DFT results

Task: estimate the r²SCAN result for tetragonal ordered CoRh₂Ga₀.₅Al₀.₅ (#123).
Answer: ratio of absorption cross-section to particle volume for a small sphere suspended in water at wavelengths of 400 to 700 nm 11 μm²/μm³ and ratio of absorption cross-section to particle volume for a small sphere suspended in water at wavelengths of 700 to 1350 nm 3.5 μm²/μm³

Q: What does r²SCAN give for rhombohedral Sc₄Au₂ZnGa (#166)?
A: The ratio of absorption cross-section to particle volume for a small sphere suspended in water at wavelengths of 400 to 700 nm is 17 μm²/μm³ and the ratio of absorption cross-section to particle volume for a small sphere suspended in water at wavelengths of 700 to 1350 nm is 11 μm²/μm³.

Q: What does r²SCAN give for CrMnPd4Ga2 (P4/mmm)?
A: The ratio of absorption cross-section to particle volume for a small sphere suspended in water at wavelengths of 400 to 700 nm is 16 μm²/μm³ and the ratio of absorption cross-section to particle volume for a small sphere suspended in water at wavelengths of 700 to 1350 nm is 5.3 μm²/μm³.

Task: estimate the r²SCAN result for tetragonal Y₂Ru₃RhSi₄ (#115).
Answer: ratio of absorption cross-section to particle volume for a small sphere suspended in water at wavelengths of 400 to 700 nm 19 μm²/μm³ and ratio of absorption cross-section to particle volume for a small sphere suspended in water at wavelengths of 700 to 1350 nm 7.4 μm²/μm³

Q: What does r²SCAN give for Y5RuIr2 (Pbam)?
A: The ratio of absorption cross-section to particle volume for a small sphere suspended in water at wavelengths of 400 to 700 nm is 13 μm²/μm³ and the ratio of absorption cross-section to particle volume for a small sphere suspended in water at wavelengths of 700 to 1350 nm is 5.0 μm²/μm³.

Q: What does r²SCAN give for tetragonal YAgAu (#107)?
A: The ratio of absorption cross-section to particle volume for a small sphere suspended in water at wavelengths of 400 to 700 nm is 18 μm²/μm³ and the ratio of absorption cross-section to particle volume for a small sphere suspended in water at wavelengths of 700 to 1350 nm is 6.0 μm²/μm³.

Task: estimate the r²SCAN result for hexagonal Ac₂Zn₆Si₃ (#189).
Answer: ratio of absorption cross-section to particle volume for a small sphere suspended in water at wavelengths of 400 to 700 nm 8.3 μm²/μm³ and ratio of absorption cross-section to particle volume for a small sphere suspended in water at wavelengths of 700 to 1350 nm 2.8 μm²/μm³

Task: estimate the r²SCAN result for rhombohedral LaSc₂Ag₂In₂ (#166).
Answer: ratio of absorption cross-section to particle volume for a small sphere suspended in water at wavelengths of 400 to 700 nm 18 μm²/μm³ and ratio of absorption cross-section to particle volume for a small sphere suspended in water at wavelengths of 700 to 1350 nm 5.3 μm²/μm³

Q: What does r²SCAN give for D022 HfAl₃ (#139)?
A: The ratio of absorption cross-section to particle volume for a small sphere suspended in water at wavelengths of 400 to 700 nm is 7.2 μm²/μm³ and the ratio of absorption cross-section to particle volume for a small sphere suspended in water at wavelengths of 700 to 1350 nm is 5.8 μm²/μm³.

Q: What does r²SCAN give for orthorhombic Mg₈Pt₂Au (#71)?
A: The ratio of absorption cross-section to particle volume for a small sphere suspended in water at wavelengths of 400 to 700 nm is 22 μm²/μm³ and the ratio of absorption cross-section to particle volume for a small sphere suspended in water at wavelengths of 700 to 1350 nm is 2.9 μm²/μm³.

Task: estimate the r²SCAN result for tetragonal TiTa₂Mn₃ (#123).
Answer: ratio of absorption cross-section to particle volume for a small sphere suspended in water at wavelengths of 400 to 700 nm 6.9 μm²/μm³ and ratio of absorption cross-section to particle volume for a small sphere suspended in water at wavelengths of 700 to 1350 nm 4.3 μm²/μm³

Task: estimate the r2SCAN+rVV10 result for orthorhombic Sr₃ZnAl (#63).
Answer: ratio of absorption cross-section to particle volume for a small sphere suspended in water at wavelengths of 400 to 700 nm 37 μm²/μm³ and ratio of absorption cross-section to particle volume for a small sphere suspended in water at wavelengths of 700 to 1350 nm 7.0 μm²/μm³

Q: What does r²SCAN give for Pt6BBi2 (C2/m)?
A: The ratio of absorption cross-section to particle volume for a small sphere suspended in water at wavelengths of 400 to 700 nm is 11 μm²/μm³ and the ratio of absorption cross-section to particle volume for a small sphere suspended in water at wavelengths of 700 to 1350 nm is 3.8 μm²/μm³.

Q: What does r²SCAN give for tetragonal Sr₂PdAg₃Ga₄ (#115)?
A: The ratio of absorption cross-section to particle volume for a small sphere suspended in water at wavelengths of 400 to 700 nm is 32 μm²/μm³ and the ratio of absorption cross-section to particle volume for a small sphere suspended in water at wavelengths of 700 to 1350 nm is 3.4 μm²/μm³.

Q: What does r²SCAN give for NiAs-type PtBi (#194)?
A: The ratio of absorption cross-section to particle volume for a small sphere suspended in water at wavelengths of 400 to 700 nm is 17 μm²/μm³ and the ratio of absorption cross-section to particle volume for a small sphere suspended in water at wavelengths of 700 to 1350 nm is 3.7 μm²/μm³.

Q: What does r²SCAN give for rhombohedral NaPb₂RhO₆ (#146)?
A: The ratio of absorption cross-section to particle volume for a small sphere suspended in water at wavelengths of 400 to 700 nm is 15 μm²/μm³ and the ratio of absorption cross-section to particle volume for a small sphere suspended in water at wavelengths of 700 to 1350 nm is 9.0 μm²/μm³.